Simulation summary

formula, space group, system, method, softest optical mode frequency at q = 0 (negative if unstable) [cm^-1]
NiAu, P4/nmm, at 4 GPa, PBEsol, 83.62